Simulation summary

formula; space group; functional; result
SnGe5As4; C2/m, monoclinic; r2SCAN; "cell volume 1131 Å³; number of atoms in the cell 40; volume per atom 28.28 Å³"
wurtzite-derived ZnSiN2; -; PET-OMat-S (machine-learned potential); "volume of the conventional unit cell 169.2 Å³; number of formula units Z 4"
wurtz-stannite Cu2MgSiS4; -; r2SCAN+rVV10; "unit cell volume 294.4 Å³; number of atoms in the cell 16"
PdCu2Sb2 (palladium copper antimonide); P21/m, monoclinic; r2SCAN+rVV10; unit-cell volume (Z = 14) 1242 Å³
AlTiNS2; P-3m1, trigonal; r2SCAN+rVV10; "conventional cell volume 1220 Å³; number of atoms in the cell 80"
Ni2GeSi; Pmc21, orthorhombic; HSE06; "unit cell volume 99.91 Å³; number of formula units Z 2; volume per atom 12.49 Å³"
Sr2BiH2 (strontium bismuth hydride); I4/mmm, tetragonal; r2SCAN; unit cell volume (Z = 2) 235.2 Å³
TiNbC (titanium niobium carbide); R3m, rhombohedral; SOGGA; "volume of the unit cell (hexagonal axes, 9 atoms) 119.3 Å³; volume per atom 13.25 Å³"
intermetallic Hf5GaSn3; P63/mcm, hexagonal; r2SCAN; "unit-cell volume 371.9 Å³; number of atoms in the cell 18; volume per atom 20.66 Å³"
intermetallic AgAl; Cmmm, orthorhombic; PBE; "unit cell volume 69.14 Å³; number of atoms in the cell 4"
intermetallic Pd5Cd; C2/m, monoclinic; LDA; "unit cell volume (Z = 4) 352.8 Å³; volume per atom 14.70 Å³"
intermetallic K3Au3Tl2; Cmcm, orthorhombic; r2SCAN; "cell volume (Z = 4) 967.4 Å³; volume per atom 30.23 Å³"
Cs3BiCl6 (cesium bismuth chloride); Fm-3m, cubic; r2SCAN; unit cell volume (40 atoms) 1669 Å³
Sc5GeS4; I4/m, tetragonal; r2SCAN+rVV10; "cell volume V (20 atoms) 364.0 Å³; volume per atom 18.20 Å³"
V5B10C2; Amm2, orthorhombic; r2SCAN; "unit cell volume 268.9 Å³; number of atoms in the cell 34"
rammelsbergite (NiAs2); Pnnm; PBE; "conventional cell volume 100.2 Å³; number of atoms in the cell 6"